DFT results

formula  symmetry  method  remark  unit cell volume (12 atoms) [Å³]
Hg4AuAg3S4  P-1  DFT (PBEsol)  doubtful: it relaxed to a cell whose proportions differ from the given one's by over 8%  274.3